Crystal & Symmetry & Case & Theory & Result \\
\hline
CdCl2-type CoCl$_2$ & - & two-dimensional structure, layer count 3 & PBEsol+DMFT & max. long-lived d moment (PM state) 2.875 μ_B; highest instantaneous on-site magnetic moment of the d electrons 2.897 μ_B \\
KNaCuCl3 & Cmcm & - & DFT-r2SCAN & average volume per atom 23.6 Å3/atom \\